| Compound | Space group | Functional | Volume of the conventional unit cell [Å³] | Number of atoms in the cell |
|---|---|---|---|---|
| La4Po3Te | Pm-3m | DFT-HSE06 | 283.7 | 8 |